1. HgAs₂O₆ (P3̄1m, trigonal): DFT-HSE06 computed smallest direct gap 3.44 eV, computed band gap including spin-orbit coupling 2.54 eV, computed direct band gap with SOC 3.37 eV
2. tetragonal SnO₂(110)/rhombohedral Y₆WO₁₂(011̄2) junction, coincidence cell 2: r2SCAN+rVV10 with HSE06 band edges VBO (SnO₂ − Y₆WO₁₂) -0.0998 eV, CBO (SnO₂ − Y₆WO₁₂) -1.66 eV
3. rhombohedral Ca₃SiO₅, mobile holes (h⁺): r2SCAN + spin-orbit coupling Seebeck coefficient (1e+18 cm⁻³ doping, 900 K) 745 uV/K, Seebeck coefficient (1e+19 cm⁻³ doping, 900 K) 546 uV/K, Seebeck coefficient (1e+20 cm⁻³ doping, 900 K) 347 uV/K, Seebeck coefficient (1e+21 cm⁻³ doping, 900 K) 136 uV/K
4. Gd₃NpO₄Br₄ (Amm2, orthorhombic): r2SCAN+rVV10 d_NN(Gd–O) 2.26 Å, d_NN(Np–O) 2.33 Å, d_NN(Gd–Br) 3.16 Å
5. melt-quenched amorphous Al₄₀O₆₀, silver interstitial (Agᵢ): DFT-HSE06 (remark: this method missed its lab check; a learned potential made the glass; only 2 of 6 sites gave a value) site-to-site standard deviation of the vertical transition level (+1 → 0) relative to the valence band maximum 0.04 eV
6. Na₂CeBr₆ (P3̄1c, trigonal): r2SCAN+rVV10 shifted to the HSE06 gap RI at 589 nm (polarization ⊥ c) 2.03, c-axis refractive index at 589 nm 2.01
7. rhombohedral Ti₅Al₂C₃(0001) deposited on rhombohedral Sb₂Te₃(0001): r2SCAN+rVV10 (remark: this method failed a lab check: work of separation) ideal work of separation 2.03 J/m²
8. BaAu₂SiSe₃S (P1, triclinic): HSE06 + spin-orbit coupling undoped thermopower at 900 K with ∇T along the direction of best electrical conduction 75 uV/K, Seebeck coeff. (intrinsic, 2nd most conductive direction, 900 K) -530 uV/K, Seebeck coeff. (intrinsic, 3rd most conductive direction, 900 K) -102 uV/K
9. SrAgAu₄ (F4̄3m, cubic): DFT-r2SCAN C_abs/V of a small sphere in water (400–700 nm) 25 μm²/μm³, C_abs/V of a small sphere in water (700–1350 nm) 4.1 μm²/μm³
10. Hf₅Zr₂Co₂Pd (P4/mbm, tetragonal): DFT-r2SCAN main component V_zz of the EFG tensor at Zr 5.48 ×10²¹ V/m², asymmetry parameter η of the Zr EFG tensor 0.22, absolute value of eQV_zz/h at the zirconium nucleus 23.3 MHz, max. NQR freq. (Zr) 6.93 MHz, main component V_zz of the EFG tensor at Co 8.24 ×10²¹ V/m², asymmetry parameter η of the Co EFG tensor 0.22
11. TaRuP (Pnma, orthorhombic): r2SCAN + spin-orbit coupling (remark: The undoped crystal's own electrons and holes change the coefficient by 10 μV/K or more up to 10²¹ per cm³ at 300 K, up to 10²¹ at 600 K and up to 10²¹ at 900 K, and the second set's often at heavier doping and lower temperature too. Those values, of which some even have their sign reversed, hang on the overlap, and on giving electrons and holes the same relaxation time. r2SCAN can close a real gap. HSE06 gives these bands no gap) intrinsic electrical conductivity in the c direction divided by the relaxation time at 300 K 43 ×10¹⁸ per Ω m s, intrinsic electrical conductivity in the c direction divided by the relaxation time at 600 K 44 ×10¹⁸ per Ω m s, intrinsic electrical conductivity in the c direction divided by the relaxation time at 900 K 47 ×10¹⁸ per Ω m s
12. BeMnPaO₅ (C2/c, monoclinic): r2SCAN+U formation energy from the elements -3.0 eV per atom
13. Ba3FeWMoO9 (P4mm), wavelength: 555, thickness: 200: r2SCAN, from the optical spectrum intraband plasma frequency 2.43 eV
14. Ba3Pd3Sn (Cmcm): DFT-r2SCAN computed band gap including spin-orbit coupling 0.00 eV
15. PdSbO₄ (Pnc2, orthorhombic), 121Sb Mössbauer spectrum: DFT-r2SCAN Sb isomer shift δ (vs. InSb) 7.55 mm/s, electric quadrupole interaction parameter eQV_zz for antimony 1.13 mm/s, main component V_zz of the EFG tensor at Sb -2.57 ×10²¹ V/m², asymmetry parameter η of the Sb EFG tensor 0.42
16. MgSnAsP (I212121), holes: r2SCAN + spin-orbit coupling Seebeck coefficient (1e+18 cm⁻³ doping, 300 K) 498 uV/K, Seebeck coefficient (1e+19 cm⁻³ doping, 300 K) 309 uV/K, Seebeck coefficient (1e+20 cm⁻³ doping, 300 K) 152 uV/K, Seebeck coefficient (1e+21 cm⁻³ doping, 300 K) 61 uV/K
17. TlSb₂Se (P1̄, triclinic): DFT-PBEsol calculated density 7.137 g/cm³, average distance from each atom to its closest neighbor 2.801 Å, a 4.185 Å, unit cell dimension b 6.966 Å, length of lattice vector c 8.827 Å, average distance from the Tl site to its 4 nearest neighbors 2.847 Å
18. ordered Sn₀.₅Ge₀.₅O (P4/nmm, tetragonal), +1% uniaxial strain along [100]: rev-vdW-DF2 (remark: without LO-TO splitting) highest Γ-point phonon frequency 518 cm⁻¹
19. InS (Pnnm, orthorhombic), sulfur-site fluorine (FS), in the growth that favours it most: r2SCAN with HSE06 band edges formation energy at the VBM for charge state +1 -0.78 eV, formation energy at the VBM for charge state -1 2.66 eV
20. Pd2Ag3 (R-3m): EAM (force field) C44 31.75 GPa, Poisson's ratio (Voigt–Reuss–Hill average) 0.365, longitudinal sound velocity v_l (polycrystalline) 4.001 km s⁻¹, polycrystalline transverse sound velocity 1.846 km s⁻¹, Θ_D (elastic) 245.9 K
21. PdNb₂Te₆ (C2/m, monoclinic): optB88-vdW formation energy from the elements -0.4 eV per atom
22. Ba4CaInAl5 (P-6m2): DFT-r2SCAN compression modulus 30 GPa
23. SrCa2O3 (P-3m1), electrons: r2SCAN + spin-orbit coupling Seebeck coefficient (1e+18 cm⁻³ doping, 300 K) -527 uV/K, Seebeck coefficient (1e+19 cm⁻³ doping, 300 K) -330 uV/K, Seebeck coefficient (1e+20 cm⁻³ doping, 300 K) -148 uV/K, Seebeck coefficient (1e+21 cm⁻³ doping, 300 K) -38 uV/K
24. Ca2MnIr4Ga3 (P-4m2): DFT-r2SCAN resistivity–mean free path product along the worst axis 65.3 ×10⁻¹⁶ Ω m²
25. Hf₅Rh₂In₄ (Pbam, orthorhombic): DFT-r2SCAN Hf 5d partial density of states at the Fermi level per eV per Hf atom 0.29, Rh 4d partial density of states at the Fermi level per eV per Rh atom 0.20, In 5s partial density of states at the Fermi level per eV per In atom 0.016, In 5p partial density of states at the Fermi level per eV per In atom 0.11
26. Sr2MnInS5 (Cmc21): DFT-r2SCAN d_NN(In–S) 2.40 Å, d_NN(Mn–S) 2.46 Å, d_NN(Sr–S) 2.91 Å
27. Ti₆N (P3̄1m, trigonal): DFT-r2SCAN ħω_p (intraband, unscreened) 2.24 eV, minimum unscreened ħω_p over polarizations 2.05 eV, lowest plasmon energy 16.61 eV, solar absorptivity of the opaque material 43 %, T_lum (film thickness 10 nm) 18 %, width of the hyperbolic frequency range 0.00 eV
28. tetragonal YVO₄(100)/cubic PbS(111) junction: r2SCAN+rVV10 with HSE06 band edges VBO (YVO₄ − PbS) -4.20 eV
29. Rb2LiVI6 (C2/m): r2SCAN+U+rVV10 rubidium 4p occupation number per atom 6.0, barycentre of the filled part of the Rb 4p band referenced to the valence band edge E_v -10.07 eV, vanadium 3d occupation number per atom 3.5, barycentre of the filled part of the V 3d band referenced to the valence band edge E_v -1.81 eV, iodine 5p occupation number per atom 5.5, barycentre of the filled part of the I 5p band referenced to the valence band edge E_v -1.52 eV
30. CoNiTe₂O₂ (P4mm, tetragonal), -1.2% biaxial strain in the (001) plane: PBEsol+DMFT long-time d-shell moment in the paramagnet (maximum over sites) 1.447 μB, maximum instantaneous local moment of a d shell 1.696 μB
31. ordered Mg₀.₅Hg₀.₂₅Zn₀.₂₅Te (Pmm2, orthorhombic): DFT-r2SCAN electron effective mass m* 0.14 m_0
32. Pb₂CoPaS₅ (Cmc2₁, orthorhombic): DFT-r2SCAN computed band-gap energy 0.5 eV